DFT results

Mg5Zn7Ge6O24 (space group #1) by SevenNet-l3i5 (machine-learned potential) -> conventional cell volume (42 atoms) 582.3 Å³, volume per atom 13.87 Å³
LaNbSn2 (space group #51) by r²SCAN -> conventional cell volume (Z = 8) 873.9 Å³
Cu2VSe4 (space group #111) by rev-vdW-DF2 -> conventional cell volume 161.0 Å³, number of formula units Z 1, volume per atom 22.99 Å³
MnFeO3 (space group #2) by r2SCAN+U -> conventional cell volume 102.1 Å³, number of atoms in the cell 10
Na2ThP2 (space group #164) by r2SCAN+SOC -> conventional cell volume 122.8 Å³, number of formula units Z 1
NbRuSb (space group #216) by HSE06+D3 -> conventional cell volume 221.5 Å³, number of formula units Z 4
rhombohedral Sb (space group R-3m) by HSE06+D3(BJ) -> conventional cell volume (hexagonal axes) 172.5 Å³, number of atoms in the cell 6
PbSnW2O8 (space group P21) by r2SCAN+rVV10 -> conventional cell volume 382.6 Å³, number of formula units Z 2, volume per atom 15.94 Å³